Within DFT-r2SCAN, cubic Ta3Sn (space group Pm-3n) is found to have a superconducting critical temperature Tc at μ* = 0.10 of 22 K and a superconducting critical temperature Tc at μ* = 0.16 of 18 K.
Within DFT-r2SCAN, B2 PdCu (space group Pm-3m) is found to have a superconducting critical temperature Tc at μ* = 0.10 of 0.00 K and a superconducting critical temperature Tc at μ* = 0.16 of 0.00 K.
tetragonal Ta8W (space group I4/mmm) was studied in PBEsol+SOC, where its superconducting critical temperature Tc at μ* = 0.10 equals 5.5 K and its superconducting critical temperature Tc at μ* = 0.16 equals 2.9 K.
Nb10Si6C (space group P-31m) was studied in DFT-r2SCAN, where its superconducting critical temperature Tc at μ* = 0.10 equals 2.4 K and its superconducting critical temperature Tc at μ* = 0.16 equals 0.63 K.